Simulation summary

KTeF5 in Pbcm by r2SCAN -> bulk-to-shear modulus ratio 1.70, P-wave velocity V$_P$ 2.77 km/s, transverse acoustic velocity 1.59 km/s, Debye velocity 1.77 km/s, Θ$_D$ 203 K, theoretical minimum κ$_L$ 0.50 W m⁻¹ K⁻¹
intermetallic YMg$_2$Al$_5$ in I4/mmm by r2SCAN (remark: metallic, and in good metals electrons carry most of the heat) -> bulk-to-shear modulus ratio 1.55, P-wave velocity V$_P$ 6.58 km/s, transverse acoustic velocity 3.87 km/s, Debye velocity 4.29 km/s, Θ$_D$ 478 K, theoretical minimum κ$_L$ 1.1 W m⁻¹ K⁻¹
scandium rhodium silicide (ScRh$_3$Si$_2$) in Imma by r2SCAN (remark: metallic, and in good metals electrons carry most of the heat) -> bulk-to-shear modulus ratio 1.85, P-wave velocity V$_P$ 6.42 km/s, transverse acoustic velocity 3.60 km/s, Debye velocity 4.00 km/s, Θ$_D$ 481 K, theoretical minimum κ$_L$ 1.2 W m⁻¹ K⁻¹
intermetallic VIrSn in F$\bar{4}$3m by r2SCAN -> bulk-to-shear modulus ratio 3.15, P-wave velocity V$_P$ 4.86 km/s, transverse acoustic velocity 2.30 km/s, Debye velocity 2.58 km/s, Θ$_D$ 291 K, theoretical minimum κ$_L$ 0.75 W m⁻¹ K⁻¹
Ag3Au2 in Immm by r2SCAN (remark: metallic, and in good metals electrons carry most of the heat) -> bulk-to-shear modulus ratio 4.16, P-wave velocity V$_P$ 3.44 km/s, transverse acoustic velocity 1.47 km/s, Debye velocity 1.66 km/s, Θ$_D$ 191 K, theoretical minimum κ$_L$ 0.53 W m⁻¹ K⁻¹
intermetallic Au$_2$ZnAl$_2$ in Pmmn by r2SCAN (remark: metallic, and in good metals electrons carry most of the heat) -> bulk-to-shear modulus ratio 3.11, P-wave velocity V$_P$ 4.12 km/s, transverse acoustic velocity 1.95 km/s, Debye velocity 2.20 km/s, Θ$_D$ 254 K, theoretical minimum κ$_L$ 0.67 W m⁻¹ K⁻¹
CaMn3N3 in P21/m by r2SCAN (remark: metallic, and in good metals electrons carry most of the heat) -> bulk-to-shear modulus ratio 1.35, P-wave velocity V$_P$ 6.34 km/s, transverse acoustic velocity 3.87 km/s, Debye velocity 4.27 km/s, Θ$_D$ 563 K, theoretical minimum κ$_L$ 1.5 W m⁻¹ K⁻¹
C$_2$H$_8$N$_4$O$_4$Se in P$\bar{1}$ by r2SCAN+rVV10 -> bulk-to-shear modulus ratio 2.25, P-wave velocity V$_P$ 3.94 km/s, transverse acoustic velocity 2.08 km/s, Debye velocity 2.32 km/s, Θ$_D$ 329 K, theoretical minimum κ$_L$ 1.0 W m⁻¹ K⁻¹
ordered Ni$_3$Sn$_{0.5}$Ge$_{0.5}$ in P4/mmm by r2SCAN (remark: metallic, and in good metals electrons carry most of the heat) -> bulk-to-shear modulus ratio 2.23, P-wave velocity V$_P$ 5.76 km/s, transverse acoustic velocity 3.05 km/s, Debye velocity 3.41 km/s, Θ$_D$ 446 K, theoretical minimum κ$_L$ 1.3 W m⁻¹ K⁻¹
Zr5NiPb3 in P63/mcm by r2SCAN (remark: metallic, and in good metals electrons carry most of the heat) -> bulk-to-shear modulus ratio 1.79, P-wave velocity V$_P$ 4.43 km/s, transverse acoustic velocity 2.51 km/s, Debye velocity 2.79 km/s, Θ$_D$ 298 K, theoretical minimum κ$_L$ 0.67 W m⁻¹ K⁻¹
strontium calcium antimonide (Sr$_2$CaSb$_2$) in P$\bar{3}$m1 by r2SCAN+rVV10 -> bulk-to-shear modulus ratio 2.35, P-wave velocity V$_P$ 3.59 km/s, transverse acoustic velocity 1.87 km/s, Debye velocity 2.09 km/s, Θ$_D$ 188 K, theoretical minimum κ$_L$ 0.37 W m⁻¹ K⁻¹
intermetallic Hf$_2$Ni$_9$Ga in P4/mmm by r2SCAN (remark: metallic, and in good metals electrons carry most of the heat) -> bulk-to-shear modulus ratio 2.14, P-wave velocity V$_P$ 5.45 km/s, transverse acoustic velocity 2.93 km/s, Debye velocity 3.27 km/s, Θ$_D$ 424 K, theoretical minimum κ$_L$ 1.2 W m⁻¹ K⁻¹
MgRh$_6$SiAs$_3$ in P$\bar{6}$m2 by r2SCAN (remark: metallic, and in good metals electrons carry most of the heat) -> bulk-to-shear modulus ratio 2.99, P-wave velocity V$_P$ 5.62 km/s, transverse acoustic velocity 2.70 km/s, Debye velocity 3.04 km/s, Θ$_D$ 368 K, theoretical minimum κ$_L$ 1.0 W m⁻¹ K⁻¹
Sr$_2$ZnSbAs in P2$_1$/m by r2SCAN+rVV10 -> bulk-to-shear modulus ratio 1.96, P-wave velocity V$_P$ 3.57 km/s, transverse acoustic velocity 1.97 km/s, Debye velocity 2.19 km/s, Θ$_D$ 209 K, theoretical minimum κ$_L$ 0.43 W m⁻¹ K⁻¹
K2NiWO2(PO4)2 in P41212 by r2SCAN+U -> bulk-to-shear modulus ratio 1.70, P-wave velocity V$_P$ 6.01 km/s, transverse acoustic velocity 3.45 km/s, Debye velocity 3.83 km/s, Θ$_D$ 472 K, theoretical minimum κ$_L$ 1.2 W m⁻¹ K⁻¹
BaYAgTe$_2$Se in C2/m by r2SCAN+rVV10 -> bulk-to-shear modulus ratio 1.77, P-wave velocity V$_P$ 3.48 km/s, transverse acoustic velocity 1.97 km/s, Debye velocity 2.19 km/s, Θ$_D$ 209 K, theoretical minimum κ$_L$ 0.42 W m⁻¹ K⁻¹
intermetallic ZrPd$_2$Zn$_3$ in P6/mmm by r2SCAN (remark: metallic, and in good metals electrons carry most of the heat) -> bulk-to-shear modulus ratio 2.59, P-wave velocity V$_P$ 4.99 km/s, transverse acoustic velocity 2.52 km/s, Debye velocity 2.82 km/s, Θ$_D$ 335 K, theoretical minimum κ$_L$ 0.88 W m⁻¹ K⁻¹
intermetallic Mg$_6$PtAu$_2$ in Immm by r2SCAN (remark: metallic, and in good metals electrons carry most of the heat) -> bulk-to-shear modulus ratio 3.98, P-wave velocity V$_P$ 3.66 km/s, transverse acoustic velocity 1.59 km/s, Debye velocity 1.79 km/s, Θ$_D$ 193 K, theoretical minimum κ$_L$ 0.50 W m⁻¹ K⁻¹
ThCo2Sn2 in P4/nmm by r2SCAN (remark: metallic, and in good metals electrons carry most of the heat) -> bulk-to-shear modulus ratio 2.67, P-wave velocity V$_P$ 3.98 km/s, transverse acoustic velocity 1.99 km/s, Debye velocity 2.23 km/s, Θ$_D$ 245 K, theoretical minimum κ$_L$ 0.60 W m⁻¹ K⁻¹
intermetallic Zr$_4$FeRh in P4/mcc by r2SCAN (remark: metallic, and in good metals electrons carry most of the heat) -> bulk-to-shear modulus ratio 4.28, P-wave velocity V$_P$ 4.56 km/s, transverse acoustic velocity 1.92 km/s, Debye velocity 2.18 km/s, Θ$_D$ 241 K, theoretical minimum κ$_L$ 0.65 W m⁻¹ K⁻¹
Sr3Al3NbSi2O14 in P321 by r2SCAN -> bulk-to-shear modulus ratio 1.90, P-wave velocity V$_P$ 6.70 km/s, transverse acoustic velocity 3.72 km/s, Debye velocity 4.15 km/s, Θ$_D$ 528 K, theoretical minimum κ$_L$ 1.4 W m⁻¹ K⁻¹
iron vanadium selenide (FeV$_2$Se$_4$) in Cm by r2SCAN -> bulk-to-shear modulus ratio 1.55, P-wave velocity V$_P$ 4.66 km/s, transverse acoustic velocity 2.74 km/s, Debye velocity 3.04 km/s, Θ$_D$ 338 K, theoretical minimum κ$_L$ 0.79 W m⁻¹ K⁻¹
intermetallic FePd$_2$Pt$_2$ in I4/mmm by r2SCAN (remark: metallic, and in good metals electrons carry most of the heat) -> bulk-to-shear modulus ratio 2.89, P-wave velocity V$_P$ 4.53 km/s, transverse acoustic velocity 2.20 km/s, Debye velocity 2.48 km/s, Θ$_D$ 302 K, theoretical minimum κ$_L$ 0.83 W m⁻¹ K⁻¹
strontium chromium tantalum oxide (Sr$_4$CrTaO$_8$) in Cmmm by r2SCAN+U -> bulk-to-shear modulus ratio 1.69, P-wave velocity V$_P$ 6.35 km/s, transverse acoustic velocity 3.65 km/s, Debye velocity 4.05 km/s, Θ$_D$ 502 K, theoretical minimum κ$_L$ 1.3 W m⁻¹ K⁻¹